* Zn₄STe₃ in R3m, no. 160: GGA-PBEsol unit cell volume (hexagonal axes, 24 atoms) 617.0 Å³
* BiGaS₃ in P2₁/m, no. 11: r2SCAN+rVV10 unit cell volume (10 atoms) 256.4 Å³
* Ta₅Pt in P2/m, no. 10: EAM (force field) unit cell volume (Z = 1) 107.1 Å³, volume per atom 17.85 Å³
* YZrGe in I4/mmm, no. 139: r²SCAN unit cell volume 275.6 Å³, number of atoms in the cell 12
* MoAgSi2 in P4/nmm: r²SCAN unit cell volume 1154 Å³, number of atoms in the cell 80
* Mg₁₁Mn₇Fe₂GaRhGe₈O₄₀ in R3m, no. 160: r2SCAN+U unit cell volume (hexagonal axes, Z = 3) 2209 Å³
* NaBC in P63/mmc: HSE unit cell volume (6 atoms) 56.67 Å³, volume per atom 9.445 Å³
* BaNiO₃ in P6₃mc, no. 186: LDA (remark: doubtful) unit cell volume (Z = 2) 125.9 Å³, volume per atom 12.59 Å³
* W₃Zr₂Si₄ in C2/m, no. 12: GGA-PBEsol unit cell volume 280.3 Å³, number of formula units Z 2
* hcp Re in P6₃/mmc, no. 194: GGA-PBE unit cell volume 29.86 Å³, number of atoms in the cell 2
* WPtS3Se in P3m1: vdW-DF3-opt2 unit cell volume 114.4 Å³, number of formula units Z 1, volume per atom 19.06 Å³
* 2H-SiC in P63mc: PET-OMAD-S (machine-learned potential) unit cell volume (4 atoms) 41.42 Å³
* PbSiO3 in P2/c: PET-MAD (a learned potential that was trained on r2SCAN), at its own relaxed structure and not DFT's unit cell volume 899.4 Å³, number of atoms in the cell 60, volume per atom 14.99 Å³
* CaSnSe2 in P4/mmm: r2SCAN+rVV10 unit cell volume (4 atoms) 105.6 Å³, volume per atom 26.41 Å³
* ZnHg₃Se₄ in Amm2, no. 38: r²SCAN unit cell volume 466.8 Å³, number of formula units Z 2
* VNbC₂ in R-3m, no. 166: GGA-PBE unit cell volume (hexagonal axes) 121.9 Å³, number of atoms in the cell 12, volume per atom 10.16 Å³
* AgAuO₃ in Cc, no. 9: r²SCAN unit cell volume 258.2 Å³, number of formula units Z 4
* Al₂Ga₂TiO₈ in C2/m, no. 12: r²SCAN unit cell volume (26 atoms) 279.6 Å³
* KVFeAs₂ in I-4m2, no. 119: r²SCAN unit cell volume 221.0 Å³, number of atoms in the cell 10
* Sr₆Hg₄SnGe₃ in C2, no. 5: PET-MAD-S 1.6 (machine-learned potential) unit cell volume 850.3 Å³, number of atoms in the cell 28
* SrHgTe2 in R3m: r2SCAN+rVV10 unit cell volume (hexagonal axes) 444.6 Å³, number of formula units Z 3
* IrPS in Pmn2₁, no. 31: r²SCAN unit cell volume (6 atoms) 93.78 Å³
* HfTi₂AgN in P4/mmm, no. 123: r²SCAN unit cell volume (Z = 1) 75.70 Å³, volume per atom 15.14 Å³
* Mg₁₂Zn₆Ga in R-3, no. 148: r²SCAN unit cell volume (hexagonal axes, 57 atoms) 1070 Å³, volume per atom 18.77 Å³
* alpha-MoSi₂ in I4/mmm, no. 139: SCAN unit cell volume (6 atoms) 79.87 Å³
* K₂RuCl₃Br₃ in R3m, no. 160: MACE-MPA-0 (machine-learned potential) unit cell volume (hexagonal axes) 822.5 Å³, number of formula units Z 3
* In₃Al₂NSb₄ in R3m, no. 160: GGA-PBEsol unit cell volume (hexagonal axes) 854.2 Å³, number of atoms in the cell 30
* NaAlGe₂P₄ in I-4, no. 82: HSE unit cell volume (16 atoms) 348.5 Å³
* Ba₅P₂OSe in P4/mmm, no. 123: HSE unit cell volume (9 atoms) 302.1 Å³
* Nb₆MoRu in Pmmm, no. 47: GGA-PBEsol unit cell volume 132.9 Å³, number of atoms in the cell 8
* Li₂LaGa in Fm-3m, no. 225: GGA-PBE unit cell volume 327.5 Å³, number of formula units Z 4
* V₉FeO₁₅F₅ in Amm2, no. 38: PBE+U unit cell volume (Z = 2) 662.4 Å³, volume per atom 11.04 Å³